## Si4 Ti3 V2 [P2_1/c, #14], (001) biaxial strain, ε = +0.75%
PBEsol results
volume: 14.3 Å³ per atom

## gallium selenide (0001) (P6_3/mmc) grown on tin dioxide (100)
r2SCAN+rVV10 with HSE06 band edges results
VBO (GaSe relative to SnO2): 3.05 eV
CBO (GaSe relative to SnO2): 1.99 eV

## Cr1 N3 Th2 [Immm, #71]
r2SCAN results
bulk modulus B0: 198 GPa

## Na1 Rb1 Te3 V1 [Cmcm, #63]
r2SCAN+rVV10 results
volume: 36.4 Å³ per atom

## Ca1 O6 Te1 Zn2 [R3, #146], calculated at 300 K
r2SCAN results
heat-carrier mean free path (median): 15 nm
median vg of heat-carrying phonons: 2.7 km s⁻¹
median heat-carrier lifetime: 5.3 ps

## Bi1 Cs1 In1 Tl1 [R3m, #160], at the lattice parameters of CsLiTlBi
r2SCAN results
directional harmonic mean hole mass ⟨1/mh*⟩⁻¹: 0.140 mₑ

## pyrochlore Cu2Hg2SF6
r2SCAN results
asymmetry parameter η of the F EFG tensor: 0.17

## Au3Sn2 [P-3m1]
r2SCAN results
real part of the dielectric constant at a wavelength of 633 nm: -21
imaginary part of the dielectric constant at a wavelength of 633 nm: 26